First-principles data

## In2BPBi2 in I-4m2
vdW-DF-cx results
calculated band gap: 0.00 eV

## Ca2MgAsN in P4/mmm
HSE06 results
calculated band gap: 0.06 eV

## Al5P3As2 in R3m, -1.2% biaxial strain in the (0001) plane
PBEsol results
calculated band gap: 1.10 eV

## Ta2MoNi in P4/mmm
PBEsol results
calculated band gap: 0.00 eV